Simulation summary

compound; symmetry; functional; longitudinal sound speed of a polycrystal [km/s]; shear sound speed of a polycrystal [km/s]; Debye temperature from the elastic constants [K]
PbBi6O12; P-1; r2SCAN, from the elastic constants; 3.55; 1.89; 249